PET-OMat-S+D3(BJ) (machine-learned potential) run on ScCd2CuS4 [I-42m, No. 121] finished: volume of the conventional unit cell (Z = 2) = 362.5 Å³
DFT-PBEsol run on NiPdCoFe [Pmmm, No. 47] finished: unit cell volume = 47.13 Å³, number of atoms in the cell = 4, volume per atom = 11.78 Å³
BEEF-vdW run on Zr2BiF11 [Pba2, No. 32] finished: unit cell volume (28 atoms) = 440.7 Å³, volume per atom = 15.74 Å³
DFT-HSE06 run on InCuNi2 [I4/mmm, No. 139] finished: unit cell volume = 104.4 Å³, number of formula units Z = 2
DFT-r2SCAN run on In12C2P3N [P1, No. 1] finished: volume of the conventional unit cell = 370.3 Å³, number of atoms in the cell = 18
DFT-r2SCAN run on La3Ni3Bi4 [I-43d] finished: unit cell volume = 987.2 Å³, number of atoms in the cell = 40
PET-MAD-S 1.6 (machine-learned potential) run on gallium(III) antimonide [Cmcm, No. 63] finished: conventional cell volume (8 atoms) = 191.1 Å³
PBEsol+D3(BJ) run on chalcopyrite zinc germanium diarsenide finished: unit cell volume (Z = 4) = 349.3 Å³
DFT-r2SCAN run on Ga10Zn5Ge5As6P14 [P1, No. 1] finished: unit cell volume = 832.0 Å³, number of formula units Z = 1
DFT-r2SCAN run on Ba2V2TeO10 [Pbca] finished: unit-cell volume (Z = 4) = 843.0 Å³, volume per atom = 14.05 Å³
MACE-MPA-0 (machine-learned potential) run on Pd3Ni5B4 [Cm, No. 8] finished: unit cell volume (24 atoms) = 255.8 Å³
DFT-r2SCAN run on α-cristobalite silicon(IV) oxide finished: unit-cell volume = 172.7 Å³, number of atoms in the cell = 12
DFT-PBEsol run on vacancy-ordered double perovskite cesium hexachloroplatinate(IV) finished: cell volume = 1060 Å³, number of atoms in the cell = 36, volume per atom = 29.44 Å³
DFT-PBEsol run on Ru4YSi6 [I-42m, No. 121] finished: volume of the unit cell = 348.9 Å³, number of formula units Z = 2
DFT-PBE run on Ge5C [I-4m2, No. 119] finished: unit cell volume (Z = 2) = 236.0 Å³
DFT-PBEsol run on Au2KPO4 [I-42m, No. 121] finished: unit cell volume = 227.2 Å³, number of formula units Z = 2